At the DFT-r2SCAN level, MgHfRh4Zn2 (space group P4/mmm) shows a shear modulus G of 79.0 GPa, an E of 206 GPa, a transverse contraction ratio of 0.31, a density of 10.7 g/cm³, a K of 177 GPa and an A$_{U}$ of 0.25.
At the r2SCAN+rVV10 and r2SCAN level, bismuth tin telluride (Bi$_{2}$Sn$_{2}$Te$_{5}$) (space group No. 164) shows a hole Fröhlich parameter α$_{h}$ of 0.314, a hole polaron binding energy of 4.5 meV, a m* (hole polaron) of 0.17 m_e and an average LO phonon energy of 14 meV.
According to r2SCAN+rVV10 shifted to the HSE06 gap, barium samarium silver sulfide (BaSmAgS$_{3}$) (space group No. 63) has a refractive index for 589 nm light polarised parallel to the a-axis of 2.62, a b-axis refractive index at 589 nm of 2.54 and a refractive index along the c axis at 589 nm of 2.58.
According to r2SCAN+rVV10, Y$_{6}$Bi$_{2}$SbSe$_{3}$ (space group No. 12) has a reflectivity for light of wavelength 450 nm of 36 %, a reflectivity for light of wavelength 550 nm of 29 %, a reflectivity for light of wavelength 633 nm of 29 % and a reflectivity for light of wavelength 650 nm of 29 %.
According to DFT-HSE06, C on O's site next to Mg on Ga's site in β-Ga2O3 (space group C2/m) (remark: C_O–Mg_Ga(+5) has rearranged away from the named sites; C_O–Mg_Ga(+5) may not be converged; the host may rearrange around C_O–Mg_Ga(+5); shallow levels aren't counted) has a max. stable charge state of 5 e.
According to r2SCAN+SOC, electrons in Cu2In2SeS3 (space group C2) (remark: The undoped crystal's own electrons and holes change the coefficient by 10 μV/K or more up to 10¹⁸ per cm³ at 600 K and up to 10¹⁹ at 900 K, and the second set's often at heavier doping and lower temperature too. Those values hang on the gap, and on giving electrons and holes the same relaxation time. r2SCAN usually makes a gap too narrow. HSE06 gives these bands a gap of 1.09 eV) has a Seebeck coefficient at 600 K and a carrier concentration of 1e+18 cm⁻³ of -197 uV/K, a Seebeck coefficient at 600 K and a carrier concentration of 1e+19 cm⁻³ of -121 uV/K and a Seebeck coefficient at 600 K and a carrier concentration of 1e+20 cm⁻³ of -48 uV/K.
At the r2SCAN+SOC level, strontium iron zinc phosphide (SrFeZnP) (space group No. 129) shows a magneto-crystalline anisotropy energy density K$_{MCA}$ of 0.28 MJ/m³ and a MCA energy of 0.14 meV per magnetic atom.
At the DFT-r2SCAN level, CuSn(PO$_{4}$)$_{2}$ (space group No. 11) shows a hull distance of 30 meV per atom, a cohesive energy per atom of 5.03 eV/atom, a density of 4.27 g/cm³ and a ΔE$_{f}$ with SOC of -1.969 eV/atom.
According to DFT-r2SCAN, Ag2Ru2O7 (space group C2/m) has a DOS effective mass m$_{d}$* of the conduction band of 6.6 m_e, a conduction band effective density of states N$_{c}$ at 300 K of 4.3e+20 per cm³, a ΔE to next CB (same spin) of 0.01 eV, a hole effective mass m$_{h}$* of 2.4 m_e, a density of states effective mass of holes of 5.5 m_e and a N$_{V}$ (300 K) of 3.2e+20 per cm³.
According to Stillinger-Weber (force field), cadmium mercury zinc telluride (Cd$_{3}$Hg$_{2}$ZnTe$_{6}$) (space group No. 8) ((001)-plane biaxial strain: -3%) has an elastic strain energy of 14.37 meV per atom and an average in-plane stress (tensile positive) of -2.360 GPa.
At the DFT-HSE06 level, interstitial O at the C49-TiSi$_{2}$(021)/Si(110) interface (at a coverage of 1.19 × 10¹⁴ atoms cm⁻²) (remark: another sort of site lies lower; the contact is strongly strained; an idealized interface; the same calculation in r2SCAN failed its lab check) shows a solute segregation energy ΔE$_{seg}$ referenced to a bulk-like site in Si of -1.53 eV, a segregation energy E$_{seg}$ referenced to C49-TiSi$_{2}$ bulk (negative = favors interface) of -3.41 eV and a partition energy, bulk C49-TiSi$_{2}$ minus bulk Si of 1.88 eV.
At the r2SCAN+rVV10 with HSE06 band edges level, $\mathrm{I_{Te}}$ in Mg$_{4}$Te$_{3}$S (space group No. 31) (lattice site 2a (0 0.16 0.61), growth environment most favourable for its incorporation) (remark: further charges may be stable) shows a defect formation energy E^f for a mid-gap Fermi level of 0.00 eV.
At the DFT-HSE06 level, Rb$_{2}$K$_{3}$AgO$_{2}$Te (space group No. 25) shows an energy of mixing ΔE$_{mix}$ (reference states: Rb$_{5}$AgO$_{2}$Te and K$_{5}$AgO$_{2}$Te, both in space group P4/mmm) of 3.366 meV per atom.
According to DFT-r2SCAN, MgTiPd$_{2}$Cu$_{2}$Al$_{2}$ (space group No. 115) has a volume-normalised absorption cross-section of a small spherical particle in water over 400–700 nm of 13 μm²/μm³ and a volume-normalised absorption cross-section of a small spherical particle in water over 700–1350 nm of 6.6 μm²/μm³.
At the DFT-r2SCAN level, palladium germanide (Pd$_{2}$Ge) (space group No. 139) shows a volume-normalised absorption cross-section of a small spherical particle in water over 400–700 nm of 25 μm²/μm³ and a volume-normalised absorption cross-section of a small spherical particle in water over 700–1350 nm of 4.8 μm²/μm³.
According to r2SCAN+U, barium nickel platinum oxide (Ba$_{2}$NiPtO$_{6}$) (space group No. 164) has a basal-plane hole effective mass of 4.8 m_e and a hole effective mass along the c axis of 3.6 m_e.
At the DFT-HSE06 level, Cs16Rb8La8H4OF42 (space group P1) shows a computed E$_{g}$ (with SOC) of 4.43 eV.
At the DFT-r2SCAN level, the (001) face of La$_{5}$AgZn$_{4}$ intermetallic (space group No. 123) (top layer La, then Zn, La and Zn) shows a work function Φ of 2.9 eV.
According to r2SCAN+rVV10, lithium lanthanum telluride (LiLaTe$_{2}$) (space group No. 59) has a DOS effective mass m$_{d}$* of the conduction band of 0.49 m_e, a conduction band effective density of states N$_{c}$ at 300 K of 8.5e+18 per cm³, an energy separation between the two lowest conduction bands of 0.12 eV, a hole effective mass m$_{h}$* of 0.80 m_e, a density of states effective mass of holes of 2.1 m_e and a N$_{V}$ (300 K) of 7.8e+19 per cm³.
According to phonons alone in r2SCAN, at 300 K, ScNiB2 (space group Pnma) has an electron MFP at 300 K (r²SCAN, incl. SOC correction if any) of 8.3 nm and an electron-phonon resistivity ρ$_{e}$-ph at T = 300 K of 22.22 micro-ohm cm.
At the r2SCAN+rVV10 level, Pm-3m ScPt(110) on R-3m SrZrN2(10-14) (remark: this method failed a lab check: work of separation) shows an interface separation energy of 1.71 J/m^2.
At the DFT-HSE06 level, Na3LiCl4 (space group Imm2) shows a bulk modulus K of 21 GPa.
According to r2SCAN+rVV10, a half-Heusler LiZnP(110)/cubic SrF$_{2}$(110) junction has an interface separation energy of 1.02 J/m^2, a minimum distance across the interface d$_{min}$ of 1.90 Å and an interface dipole (ID) of 2.42 eV.
At the DFT-r2SCAN level, LaPtSnH2 (space group P63/mmc) shows a La 5d PDOS at E$_{F}$ (states/eV/La atom) of 0.38, a La 4f PDOS at E$_{F}$ (states/eV/La atom) of 0.086, a Pt 5d PDOS at E$_{F}$ (states/eV/Pt atom) of 0.21, a Sn 5s PDOS at E$_{F}$ (states/eV/Sn atom) of 0.013, a Sn 5p PDOS at E$_{F}$ (states/eV/Sn atom) of 0.39 and a H 1s PDOS at E$_{F}$ (states/eV/H atom) of 0.024.